Simulation summary

Crystal & Symmetry & System & Method & Remark & Result \\
\hline
Al7BN8 & Cm & interstitial P & HSE06 & - & zero-phonon line for hole capture in charge state 0 3.04 eV; reorganisation energy λ for hole capture by a centre of charge 0 1.52 eV; average phonon energy for hole capture in charge state 0 59 meV; lower bound on the Huang–Rhys factor S for hole capture in charge state 0 25.6; classical barrier ΔE$_b$ for non-radiative hole capture in the 0 charge state 0.38 eV; E$_{em}$ (radiative h⁺ capture, initial charge 0) 1.52 eV \\
ilmenite-type zinc metatitanate & - & O$_{i}$ defect & HSE06 & - & zero-phonon line energy E$_{ZPL}$ for capture of an electron by the defect with charge +1 3.79 eV; relaxation energy for electron capture in charge state +1 1.33 eV; E$_{em}$ (radiative e⁻ capture, initial charge +1) 2.46 eV; luminescence band width at 300 K for capture of an electron by the defect with charge +1 0.81 eV \\
orthorhombic BaGa$_4$O$_7$ & #31 & Mg$_{Ga}$ defect, 4b site (0.25, 0.19, 0.48) & r2SCAN with HSE06 band edges & - & zero-phonon line energy E$_{ZPL}$ for capture of an electron by the defect with charge 0 3.45 eV; relaxation energy for electron capture in charge state 0 1.14 eV; mean phonon energy ħω for electron capture at q = 0 48 meV; lower bound on the HR factor for electron capture at charge 0 23.8; classical barrier for nonradiative electron capture in the 0 charge state 1.18 eV; E$_{em}$ (radiative e⁻ capture, initial charge 0) 2.32 eV \\
tetragonal Ti$_2$FePtSb$_2$ & #122 & O$_{Sb}$ defect & r2SCAN with HSE06 band edges & - & zero-phonon line for hole capture in charge state -1 0.85 eV; reorganisation energy λ for hole capture by a centre of charge -1 0.11 eV; average phonon energy for hole capture in charge state -1 27 meV; E$_{em}$ (radiative h⁺ capture, initial charge -1) 0.74 eV \\
tetragonal ordered MgSe$_{0.2}$S$_{0.8}$ & #139 & V$_{Se}$ defect & r2SCAN with HSE06 band edges & further charges may be stable & zero-phonon line for hole capture in charge state +1 1.93 eV; reorganisation energy λ for hole capture by a centre of charge +1 0.83 eV; average phonon energy for hole capture in charge state +1 35 meV; lower bound on the Huang–Rhys factor S for hole capture in charge state +1 23.5; classical barrier ΔE$_b$ for non-radiative hole capture in the +1 charge state 0.37 eV; E$_{em}$ (radiative h⁺ capture, initial charge +1) 1.10 eV \\
diopside-type CaMgGe$_2$O$_6$ & - & Mn$_{Mg}$ defect & r2SCAN with HSE06 band edges & - & zero-phonon line for hole capture in charge state 0 2.87 eV; reorganisation energy λ for hole capture by a centre of charge 0 1.17 eV; average phonon energy for hole capture in charge state 0 66 meV; lower bound on the Huang–Rhys factor S for hole capture in charge state 0 17.7; classical barrier ΔE$_b$ for non-radiative hole capture in the 0 charge state 0.62 eV; E$_{em}$ (radiative h⁺ capture, initial charge 0) 1.70 eV \\
arsenopyrite-type RuSbS & - & Br$_{S}$ defect & r2SCAN with HSE06 band edges & - & zero-phonon line for hole capture in charge state 0 0.97 eV; reorganisation energy λ for hole capture by a centre of charge 0 0.18 eV; average phonon energy for hole capture in charge state 0 30 meV; lower bound on the Huang–Rhys factor S for hole capture in charge state 0 6.2; classical barrier ΔE$_b$ for non-radiative hole capture in the 0 charge state 0.84 eV; E$_{em}$ (radiative h⁺ capture, initial charge 0) 0.79 eV \\
orthorhombic ScInS$_3$ & #36 & V$_{S}$ defect, site 4a: 0 0.27 0.27 & r2SCAN+rVV10 with HSE06 band edges & further charges may be stable & zero-phonon line for hole capture in charge state +1 1.72 eV; reorganisation energy λ for hole capture by a centre of charge +1 1.78 eV \\
MgCdO2 & Cm & Mg vacancy, site 2a at 0 0 0 & r2SCAN with HSE06 band edges & further charges may be stable & zero-phonon line energy E$_{ZPL}$ for capture of an electron by the defect with charge +2 1.74 eV; relaxation energy for electron capture in charge state +2 1.70 eV \\
tetragonal Sr$_2$GaNbO$_6$ & #87 & V$_{O}$ defect, 4e site (0, 0, 0.25) & r2SCAN with HSE06 band edges & further charges may be stable & zero-phonon line for hole capture in charge state 0 3.45 eV; reorganisation energy λ for hole capture by a centre of charge 0 1.62 eV; average phonon energy for hole capture in charge state 0 44 meV; lower bound on the Huang–Rhys factor S for hole capture in charge state 0 37.3; classical barrier ΔE$_b$ for non-radiative hole capture in the 0 charge state 0.51 eV; E$_{em}$ (radiative h⁺ capture, initial charge 0) 1.83 eV \\
BaTe4O9 & C2/c & F on O's site, site 8f at 0.01 0.5 0.06 & r2SCAN with HSE06 band edges & further charges may be stable & zero-phonon line for hole capture in charge state -1 2.36 eV; reorganisation energy λ for hole capture by a centre of charge -1 1.01 eV; average phonon energy for hole capture in charge state -1 49 meV; classical barrier ΔE$_b$ for non-radiative hole capture in the -1 charge state 0.45 eV; E$_{em}$ (radiative h⁺ capture, initial charge -1) 1.35 eV; emission bandwidth at 300 K for hole capture by a center of charge -1 0.61 eV \\
monoclinic indium niobate & #12 & In$_{i}$ defect & r2SCAN with HSE06 band edges & further charges may be stable & zero-phonon line energy E$_{ZPL}$ for capture of an electron by the defect with charge +2 2.68 eV; relaxation energy for electron capture in charge state +2 1.27 eV; mean phonon energy ħω for electron capture at q = +2 43 meV; lower bound on the HR factor for electron capture at charge +2 29.6; classical barrier for nonradiative electron capture in the +2 charge state 0.39 eV; E$_{em}$ (radiative e⁻ capture, initial charge +2) 1.41 eV \\
cubic VRuAs & #216 & O$_{As}$ defect & r2SCAN with HSE06 band edges & - & zero-phonon line energy E$_{ZPL}$ for capture of an electron by the defect with charge 0 0.64 eV; relaxation energy for electron capture in charge state 0 0.05 eV; E$_{em}$ (radiative e⁻ capture, initial charge 0) 0.59 eV; luminescence band width at 300 K for capture of an electron by the defect with charge 0 0.12 eV \\
tetragonal YZnAsO & #129 & V$_{O}$ defect & r2SCAN with HSE06 band edges & further charges may be stable & zero-phonon line for hole capture in charge state 0 1.10 eV; average phonon energy for hole capture in charge state 0 36 meV \\
β-silicon nitride & - & Mg$_{i}$ defect & r2SCAN with HSE06 band edges & further charges may be stable & zero-phonon line for hole capture in charge state +1 4.30 eV; reorganisation energy λ for hole capture by a centre of charge +1 0.76 eV; average phonon energy for hole capture in charge state +1 73 meV; lower bound on the Huang–Rhys factor S for hole capture in charge state +1 10.3; classical barrier ΔE$_b$ for non-radiative hole capture in the +1 charge state 4.14 eV; E$_{em}$ (radiative h⁺ capture, initial charge +1) 3.54 eV \\
monoclinic Zn$_3$Te$_2$Se & #9 & V$_{Te}$ defect, site 4a: 0.39 0.25 0.64 & r2SCAN+rVV10 with HSE06 band edges & further charges may be stable & zero-phonon line for hole capture in charge state +1 1.37 eV; reorganisation energy λ for hole capture by a centre of charge +1 1.11 eV; average phonon energy for hole capture in charge state +1 12 meV; lower bound on the Huang–Rhys factor S for hole capture in charge state +1 95.7; classical barrier ΔE$_b$ for non-radiative hole capture in the +1 charge state 0.01 eV \\
NbAu3Te4 & P-43m & Dy-for-Au substitution & r2SCAN+rVV10 with HSE06 band edges & - & zero-phonon line for hole capture in charge state 0 0.80 eV; reorganisation energy λ for hole capture by a centre of charge 0 0.13 eV; average phonon energy for hole capture in charge state 0 11 meV; lower bound on the Huang–Rhys factor S for hole capture in charge state 0 11.5; classical barrier ΔE$_b$ for non-radiative hole capture in the 0 charge state 0.85 eV; E$_{em}$ (radiative h⁺ capture, initial charge 0) 0.67 eV \\
tetragonal YAgTe$_2$ & #113 & Zr$_{Y}$ defect & r2SCAN+rVV10 with HSE06 band edges & - & zero-phonon line for hole capture in charge state 0 0.77 eV; reorganisation energy λ for hole capture by a centre of charge 0 0.17 eV; average phonon energy for hole capture in charge state 0 17 meV; lower bound on the Huang–Rhys factor S for hole capture in charge state 0 9.7; classical barrier ΔE$_b$ for non-radiative hole capture in the 0 charge state 0.54 eV; E$_{em}$ (radiative h⁺ capture, initial charge 0) 0.60 eV \\
tetragonal Cu$_2$MgTiS$_4$ & #121 & Mg$_{Cu}$ defect & r2SCAN with HSE06 band edges & further charges may be stable & zero-phonon line for hole capture in charge state 0 1.68 eV; reorganisation energy λ for hole capture by a centre of charge 0 0.06 eV; E$_{em}$ (radiative h⁺ capture, initial charge 0) 1.62 eV; emission bandwidth at 300 K for hole capture by a center of charge 0 0.13 eV \\
monoclinic Lu(SeO$_3$)F & #11 & Cl$_{O}$ defect, 2e site (0.08, 0.25, 0.47) & r2SCAN with HSE06 band edges & - & zero-phonon line energy E$_{ZPL}$ for capture of an electron by the defect with charge +1 3.18 eV; relaxation energy for electron capture in charge state +1 1.73 eV; mean phonon energy ħω for electron capture at q = +1 52 meV; lower bound on the HR factor for electron capture at charge +1 33.4; classical barrier for nonradiative electron capture in the +1 charge state 0.30 eV; E$_{em}$ (radiative e⁻ capture, initial charge +1) 1.45 eV \\
Zn3GaAlSe6 & R3 & Ga vacancy & r2SCAN with HSE06 band edges & - & zero-phonon line energy E$_{ZPL}$ for capture of an electron by the defect with charge -2 0.85 eV; relaxation energy for electron capture in charge state -2 0.40 eV; mean phonon energy ħω for electron capture at q = -2 28 meV; lower bound on the HR factor for electron capture at charge -2 14.1; classical barrier for nonradiative electron capture in the -2 charge state 0.13 eV; E$_{em}$ (radiative e⁻ capture, initial charge -2) 0.46 eV \\
Zn2SnO4 & P4122 & Zn on Sn's site & r2SCAN with HSE06 band edges & further charges may be stable & zero-phonon line for hole capture in charge state -2 1.95 eV; reorganisation energy λ for hole capture by a centre of charge -2 0.48 eV; average phonon energy for hole capture in charge state -2 49 meV; lower bound on the Huang–Rhys factor S for hole capture in charge state -2 9.9; classical barrier ΔE$_b$ for non-radiative hole capture in the -2 charge state 1.12 eV; E$_{em}$ (radiative h⁺ capture, initial charge -2) 1.47 eV \\
tetragonal ordered Cd$_{0.25}$Zn$_{0.75}$Se & #115 & V$_{Zn}$ defect, Wyckoff 2f, x = 0.5, y = 0.5, z = 0.26 & r2SCAN+rVV10 with HSE06 band edges & further charges may be stable & zero-phonon line energy E$_{ZPL}$ for capture of an electron by the defect with charge -1 1.24 eV \\
tetragonal zirconium germanate & #88 & V$_{Ge}$ defect & r2SCAN with HSE06 band edges & - & zero-phonon line energy E$_{ZPL}$ for capture of an electron by the defect with charge -2 3.12 eV; classical barrier for nonradiative electron capture in the -2 charge state 0.00 eV \\